compound  symmetry  theory  resistivity times mean free path along worst axis [×10⁻¹⁶ Ω m²]
DyNi2B2C  I4/mmm, #139  DFT-r2SCAN  12.1
YGeS  P4/nmm  DFT-r2SCAN  173